DFT results

[r²SCAN] Sc2CuZn16 (R3m): energy above hull (E_hull) = 9 meV/atom, crystal binding energy relative to isolated atoms = 2.08 eV/atom, total DOS at the Fermi energy = 0.28 per eV per atom, γ_band = 12.5 mJ/(mol K²), theoretical density = 7.11 g cm⁻³
[r²SCAN] Ca16PdAl12 (Cm): energy above hull (E_hull) = 103 meV/atom, crystal binding energy relative to isolated atoms = 2.99 eV/atom, total DOS at the Fermi energy = 0.42 per eV per atom, γ_band = 28.4 mJ/(mol K²), theoretical density = 2.26 g cm⁻³
[PBEsol+DMFT] CuPdAu10 (C2/m): electronic heat capacity coefficient = 10.31 mJ/(mol K²)
[r²SCAN, harmonic, at constant volume] AgIn5Hf2(BO3)8 (R-3): harmonic phonon specific heat C_ph at 298 K using the r2SCAN functional = 636 J/(mol K)
[PBEsol+DMFT] CdI2-type VTe2, +3% (0001) biaxial strain: electronic heat capacity coefficient = 20.367 mJ/(mol K²)
[r²SCAN, harmonic, at constant volume] rocksalt NbC: harmonic phonon specific heat C_ph at 298 K using the r2SCAN functional = 37.0 J/(mol K); vs experiment: heat capacity 36.74 J/(mol K) (296.11 K)
[r²SCAN] Li2Pd (P6/mmm): energy above hull (E_hull) = 0.0 meV/atom, crystal binding energy relative to isolated atoms = 2.76 eV/atom, total DOS at the Fermi energy = 0.23 per eV per atom, γ_band = 1.59 mJ/(mol K²), theoretical density = 4.82 g cm⁻³
[r²SCAN] La3Ir4Sn4 (I-43m): energy above hull (E_hull) = 137 meV/atom, crystal binding energy relative to isolated atoms = 5.50 eV/atom, total DOS at the Fermi energy = 0.16 per eV per atom, γ_band = 4.3 mJ/(mol K²), theoretical density = 10.49 g cm⁻³, formation energy E_f calculated with spin–orbit coupling (SOC) = -0.643 eV/atom